First-principles data

orthorhombic Ru₂RhNiAl₄ (Pmm2, #25), -3% uniaxial strain along [100] by r²SCAN (remark: doubtful: the average over energy may be far from the value at the Fermi level itself, and can even change the other way) => density of states within about 0.2 eV of the Fermi energy 0.217 states/eV per atom
tetragonal IrTi₇ (I4/mmm, #139) by vdW-DF => density of states within about 0.2 eV of the Fermi energy 1.728 states/eV per atom
monoclinic VHg (P2₁/m, #11) by WC (remark: doubtful) => density of states within about 0.2 eV of the Fermi energy 1.028 states/eV per atom
LaPdSn2 (P4/nmm) by r²SCAN => density of states within about 0.2 eV of the Fermi energy 0.701 states/eV per atom
cubic ordered Cd₀.₇₅Hg₀.₂₅O (Pm-3m, #221) by optB86b-vdW => density of states within about 0.2 eV of the Fermi energy 0.123 states/eV per atom
IrRhSn4 (P4/mmm) by BLYP => density of states within about 0.2 eV of the Fermi energy 0.468 states/eV per atom
tetragonal Mg₄LaCd (P4/mmm, #123) by r2SCAN-L (remark: doubtful) => density of states within about 0.2 eV of the Fermi energy 0.475 states/eV per atom
tetragonal Mg₂Sc₃Cu (P4/mmm, #123) by r²SCAN => density of states within about 0.2 eV of the Fermi energy 0.783 states/eV per atom, Drude plasma energy ħω_p averaged over directions 3.517 eV, basal-plane Drude plasma energy ħω_p 3.925 eV, c-axis unscreened plasma energy 2.510 eV, direction-averaged ρλ 16.80 10⁻¹⁶ Ω m², basal-plane ρλ 14.40 10⁻¹⁶ Ω m²
triclinic InSeH (P-1, #2), on the lattice of AuSeH by LDA (remark: doubtful: it relaxed to a cell whose proportions differ from the given one's by over 8%) => density of states within about 0.2 eV of the Fermi energy 0.349 states/eV per atom
hexagonal WSn (P6/mmm, #191) by PBEsol => density of states within about 0.2 eV of the Fermi energy 0.561 states/eV per atom, Drude plasma energy ħω_p averaged over directions 4.878 eV, basal-plane Drude plasma energy ħω_p 4.207 eV, c-axis unscreened plasma energy 5.999 eV, direction-averaged ρλ 12.30 10⁻¹⁶ Ω m², basal-plane ρλ 15.35 10⁻¹⁶ Ω m²
tetragonal TaW₆Cu (P4/mmm, #123) by PBEsol => density of states within about 0.2 eV of the Fermi energy 0.606 states/eV per atom, polycrystalline shear modulus in the Voigt-Reuss-Hill approximation 101.5 GPa, E_VRH 272.0 GPa, second-order elastic constant C11 438.3 GPa, second-order elastic constant C12 169.8 GPa, second-order elastic constant C13 238.5 GPa
trigonal discandium carbide (P-3m1, #164), -2.25% biaxial strain in the (0001) plane, other dimensions held by PBEsol => density of states within about 0.2 eV of the Fermi energy 0.828 states/eV per atom, mean Fermi velocity ⟨vF⟩ 2.188 10⁵ m/s, strain energy 15.42 meV atom⁻¹, average of the two in-plane principal stresses (tension taken as positive) -6.213 GPa
cubic La₂CuSi (Fm-3m, #225) by BLYP => density of states within about 0.2 eV of the Fermi energy 0.907 states/eV per atom, mean Fermi velocity ⟨vF⟩ 2.662 10⁵ m/s
Fe2Ge, (10-10) film, about 11 Å thick by r²SCAN => density of states within about 0.2 eV of the Fermi energy 0.605 states/eV per atom, spin polarisation of the electronic states near the Fermi level -48.61 %, maximum site-projected spin moment 2.788 Bohr magnetons
LuFeNO (P4/mmm) by PBEsol+SOC => density of states within about 0.2 eV of the Fermi energy 0.685 states/eV per atom, maximum site-projected spin moment 3.412 Bohr magnetons, largest absolute orbital contribution to an atom's magnetic moment 0.090 Bohr magnetons
α-titanium, -2.4% biaxial strain in the (10-10) plane by AM05 => density of states within about 0.2 eV of the Fermi energy 1.210 states/eV per atom, mean Fermi velocity ⟨vF⟩ 2.615 10⁵ m/s, strain energy 12.99 meV atom⁻¹, average of the two in-plane principal stresses (tension taken as positive) -4.301 GPa
tetragonal MoRh (P4/mmm, #123), -2.4% biaxial strain in the (001) plane, other dimensions held by LAK => density of states within about 0.2 eV of the Fermi energy 0.468 states/eV per atom, mean Fermi velocity ⟨vF⟩ 8.089 10⁵ m/s
tetragonal Ta₂CoRu₅ (I4/mmm, #139) by WC => density of states within about 0.2 eV of the Fermi energy 1.113 states/eV per atom
orthorhombic YGa₂ (Cmcm, #63), on the lattice of ScGa2 by BEEF-vdW => density of states within about 0.2 eV of the Fermi energy 0.512 states/eV per atom
orthorhombic Ti₅C₄N (Immm, #71), +2.25% biaxial strain in the (010) plane by r²SCAN => density of states within about 0.2 eV of the Fermi energy 0.188 states/eV per atom, strain energy 17.84 meV atom⁻¹, average of the two in-plane principal stresses (tension taken as positive) 12.26 GPa
trigonal Pd₂In₃ (P-3m1, #164) by PBEsol => density of states within about 0.2 eV of the Fermi energy 0.287 states/eV per atom
monoclinic AgGa₂Zn₅ (C2/m, #12), on the lattice of AgGa2Al5 by HSE06 => density of states within about 0.2 eV of the Fermi energy 0.270 states/eV per atom
cubic BaSnS₃ (Pm-3m, #221), at 12 GPa by vdW-DF-cx => density of states within about 0.2 eV of the Fermi energy 0.364 states/eV per atom, polycrystalline shear modulus in the Voigt-Reuss-Hill approximation 47.28 GPa, E_VRH 124.0 GPa, second-order elastic constant C11 222.5 GPa, second-order elastic constant C12 53.19 GPa, second-order elastic constant C44 31.34 GPa
orthorhombic PbGe₂ (Imm2, #44) by HSE06 => density of states within about 0.2 eV of the Fermi energy 0.068 states/eV per atom